Computed values

monoclinic AlIn$_{2}$GaPAs$_{3}$ (Cm, #8) was studied in r2SCAN0 (remark: doubtful: it includes the strain energy of another functional's geometry), where its energy of mixing from In3GaPAs3 and Al3GaPAs3 in the P3m1 structure equals 3.543 meV/atom.